We ran r²SCAN on Y3C2Sb in No. 194 and found that its E_above_hull is 178 meV atom⁻¹, its E_coh is 5.62 eV atom⁻¹, its DOS(EF) is 0.54 per eV per atom, its γ_bare is 7.56 mJ/(mol K²), its ρ_calc is 5.60 g/cm3 and its formation energy per atom including spin-orbit coupling is -0.603 eV atom⁻¹.
When VCr2Rh9 in No. 123 is calculated with r²SCAN, the E_above_hull is 10 meV atom⁻¹, the E_coh is 5.28 eV atom⁻¹, the DOS(EF) is 0.97 per eV per atom, the γ_bare is 27.5 mJ/(mol K²) and the ρ_calc is 11.03 g/cm3.
We ran r²SCAN+rVV10 on SrMnZnP in No. 129 and found that its E_above_hull is 141 meV atom⁻¹, its E_coh is 3.30 eV atom⁻¹, its DOS(EF) is 0.44 per eV per atom, its γ_bare is 4.16 mJ/(mol K²) and its ρ_calc is 4.55 g/cm3.
When ZrInAl in I41/amd is calculated with r²SCAN, the E_above_hull is 37 meV atom⁻¹, the E_coh is 4.36 eV atom⁻¹, the DOS(EF) is 0.26 per eV per atom, the γ_bare is 1.83 mJ/(mol K²) and the ρ_calc is 6.47 g/cm3.
We ran r²SCAN on Pd2P in No. 225 and found that its E_above_hull is 73 meV atom⁻¹, its E_coh is 4.30 eV atom⁻¹, its DOS(EF) is 0.62 per eV per atom, its γ_bare is 4.38 mJ/(mol K²) and its ρ_calc is 8.79 g/cm3.
When Mg2Au6Al in No. 136 is calculated with r²SCAN, the E_above_hull is 0.0 meV atom⁻¹, the E_coh is 3.50 eV atom⁻¹, the DOS(EF) is 0.20 per eV per atom, the γ_bare is 4.32 mJ/(mol K²), the ρ_calc is 13.67 g/cm3 and the formation energy per atom including spin-orbit coupling is -0.451 eV atom⁻¹.
We ran r²SCAN on CoRu2Ga3 in P4/mmm and found that its E_above_hull is 54 meV atom⁻¹, its E_coh is 4.58 eV atom⁻¹, its DOS(EF) is 0.62 per eV per atom, its γ_bare is 8.70 mJ/(mol K²) and its ρ_calc is 10.06 g/cm3.
When Ta2V4Si3C3 in No. 15 is calculated with r²SCAN, the E_above_hull is 63 meV atom⁻¹, the E_coh is 6.54 eV atom⁻¹, the DOS(EF) is 0.54 per eV per atom, the γ_bare is 15.2 mJ/(mol K²), the ρ_calc is 7.96 g/cm3 and the formation energy per atom including spin-orbit coupling is -0.582 eV atom⁻¹.